DFT results

## inverse spinel Co2TiO4 (Imma, no. 74)
r2SCAN+U results
formation energy per atom: -2.15 eV per atom
expt.: Co2TiO4 (Fd-3m): formation enthalpy = -1447 kJ/mol (298 K)

## orthorhombic ordered Ba0.5Ca0.5Al2O4 (Imm2, no. 44), at T = 600 K
r2SCAN results
phonon frequency below which 50% of the heat is carried for a grain size of 100 nm: 125 cm⁻¹
phonon frequency below which 90% of the heat is carried for a grain size of 100 nm: 629 cm⁻¹

## MnRhSi (P-62m)
r2SCAN results
formation energy per atom: -0.72 eV per atom

## monoclinic Li4NiNbO6 (C2, no. 5)
r2SCAN+U results
hull distance: 39 meV per atom
D_calc: 4.28 g/cm3

## monoclinic AsN2Se2 (C2/m, no. 12)
r2SCAN+rVV10 results
nearest-neighbour spacing d(N–N): 1.09 Å
As–Se nearest-neighbor distance: 2.60 Å

## Hf2ZrS4Se2 (C2), sheet, 2 layers
MGGAC results
surface electron affinity (EA): 5.29 eV

## trigonal La3Ga3Al2SnO14 (P321, no. 150)
r2SCAN results
formation energy per atom: -2.91 eV per atom

## tetragonal ordered Zr0.5Ti0.5FeIrIn (P-4m2, no. 115)
r2SCAN results
volume: 15.5 Å^3/atom

## 6H-A phase of Ba3NiSb2O9
r2SCAN+U results
Pugh ratio (K/G): 2.15
vl: 5.32 km s⁻¹
vt: 2.85 km s⁻¹
average speed of sound: 3.18 km s⁻¹
Debye temperature (ΘD): 391 K
amorphous limit of the lattice thermal conductivity: 1.0 W/(m·K)

## SrGeTeO6 (P312), neutral Ge vacancy, Ge-rich
r2SCAN results
defect formation energy: 10.46 eV

## trigonal V2WSe4S2 (P3m1, no. 156)
r2SCAN+rVV10 results
% change in a per 1% change in cell volume: 0.11
linear strain along c (%) per 1% increase in volume: 0.77

## cubic CaIn2O4 (Fd-3m, no. 227), (311) surface, half a plane of In termination above 3 O, from the bulk band edges
r2SCAN results
surface electron affinity (EA): 3.20 eV

## ZnCoTeO6 (P-31c)
r2SCAN+U results
mean combined spin moment of each Co atom and the polarization it induces: 1 μB

## orthorhombic CaPdGe (Pnma, no. 62)
r2SCAN results
worst-axis ρ0λ: 22.7 ×10⁻¹⁶ Ω m²

## orthorhombic SrCu2Al3 (Cmcm, no. 63)
r2SCAN results
ε′(633 nm): 2.5
optical dielectric constant (imaginary part, 633 nm): 26

## monoclinic CaP7 (P21/c, no. 14)
HSE06 + spin-orbit coupling results
carrier concentration n = p in the undoped material at 900 K: 8.3e+15 cm⁻³

## tetragonal diplatinum silicide (100) deposited on cubic magnesium oxide (100)
r2SCAN+rVV10 results
remark: this method failed a lab check: work of separation
ideal work of separation: 0.854 J/m2

## monoclinic CaNb2O6 (P21/c, no. 14)
r2SCAN results
D_calc: 4.78 g/cm3
energy relative to competing phases: -31 meV per atom
atomization energy per atom: 6.68 eV per atom
expt.: CaNb2O6 (orthorhombic, Pbcn): density = 4.7 g/cm³ (single crystal, directly measured, not X-ray, direct density measurement)

## AuIn (Pnma)
HSE06 results
density of electronic states g(E) within roughly 0.4 eV on either side of the Fermi level: 0.267 states/eV per atom

## orthorhombic CaMg14TiO16 (Pmmm, no. 47)
r2SCAN+U results
absolute value of eQV_zz/h at the titanium nucleus: 26.9 MHz
highest zero-field quadrupole resonance frequency of the Ti nuclei: 5.32 MHz

## anti-anatase-structured dimolybdenum nitride (101) with an osmium(0001) overlayer
r2SCAN+rVV10 results
ideal work of separation: 4.32 J/m2
metal–substrate work of adhesion Wa (not exceeding 2σ_metal): 4.32 J/m2
contact angle θ: 79 deg
interfacial spacing d: 1.92 Å

## trigonal NaCaLaBr6 (P3, no. 143), same cell size and shape as NaSrLaBr6
MACE-MPA-0 (machine-learned potential) results
lowest zone-centre optic mode frequency (negative when imaginary): 42.42 cm⁻¹

## tetragonal In2TeSe4 (I4/m, no. 87), substitutional antimony on the tellurium site (SbTe)
r2SCAN+rVV10 with HSE06 band edges results
unpaired-spin count for q = +1: 0.00
unpaired-spin count for q = 0: 1
unpaired-spin count for q = -1: 0.00

## tetragonal BaHfN2 (P4/nmm, no. 129), hafnium-site vacancy (VHf)
HSE06 results
double donor level (2+/+) above Ev: 0.73 eV
double donor level (2+/+) below Ec: 1.56 eV
donor level (+/0) above Ev: 1.02 eV
donor level (+/0) below Ec: 1.27 eV
acceptor level (0/-) above Ev: 1.08 eV
acceptor level (0/-) below Ec: 1.20 eV